DFT results

We ran SevenNet-l3i5 (machine-learned potential) on Cd₂MgS₂Se (P3m1, trigonal) and found that its unit-cell volume is 158.2 Å³, its number of atoms in the cell is 6 and its volume per atom is 26.36 Å³.